Computed values

r2SCAN + spin-orbit coupling predicts that Ca3SnH2 (Cmcm) (remark: The undoped crystal's own electrons and holes change the coefficient by 10 μV/K or more up to 10¹⁹ per cm³ at 600 K and up to 10²⁰ at 900 K, and the second set's often at heavier doping and lower temperature too. Those values, of which some even have their sign reversed, hang on the gap, and on giving electrons and holes the same relaxation time. r2SCAN usually makes a gap too narrow. HSE06 gives these bands a gap of 0.51 eV) has an a-axis electrical conductivity per relaxation time σ/τ of the undoped material at 300 K of 0.0017 ×10¹⁸ per Ω m s, an a-axis electrical conductivity per relaxation time σ/τ of the undoped material at 600 K of 0.13 ×10¹⁸ per Ω m s, an a-axis electrical conductivity per relaxation time σ/τ of the undoped material at 900 K of 0.64 ×10¹⁸ per Ω m s, an undoped conductivity σ along lattice vector b divided by scattering time τ at 300 K of 0.00063 ×10¹⁸ per Ω m s, an undoped conductivity σ along lattice vector b divided by scattering time τ at 600 K of 0.066 ×10¹⁸ per Ω m s and an undoped conductivity σ along lattice vector b divided by scattering time τ at 900 K of 0.46 ×10¹⁸ per Ω m s.
rVV10 predicts that COTe (No. 160) (under uniaxial strain of -1% in the [11-20] direction) (remark: doubtful) has a directionally averaged hole effective mass (harmonic mean) of 1.380 mₑ.
r2SCAN gives KBi3O4Cl2 (Amm2) an electron effective mass for density of states calculations of 1.2 mₑ, an effective density of states for electrons at T = 300 K of 3.3e+19 per cm³, a splitting between the lowest and second-lowest conduction bands of 0.92 eV, a m_h* of 3.2 mₑ, a valence-band density-of-states effective mass of 8.2 mₑ and an effective DOS N_v (T = 300 K) of 5.9e+20 per cm³.
r2SCAN+U gives Ba2CaNi3F12 (R-3m) a shortest Ni–F bond length of 1.97 Å, a shortest Ca–F bond length of 2.44 Å and a shortest Ba–F bond length of 2.53 Å.
r2SCAN predicts that SrCoN₃ (No. 12) has a hole mass 5° off the c-axis of 0.47 mₑ, an effective mass of holes at 5° to the bc-plane normal of 5.2 mₑ and a b-axis hole effective mass of 7.4 mₑ.
r2SCAN predicts that Ta₃WBe₅B₃ (No. 187) (plane: (0 0 1), along: 1 0 0) has an ideal shear strength on the (001) plane along the a axis of 46.7 GPa and a shear strain at peak stress of 30 %.
optPBE-vdW gives Ni substituting for Rh in a sheet of RhSbS₃ (1 in every 8 substituted) a workfunction of 5.40 eV.
r2SCAN+U predicts that MnWO₃Cl₂ (No. 63) has a Mn spin moment magnitude (with SOC) of 4.17 μB.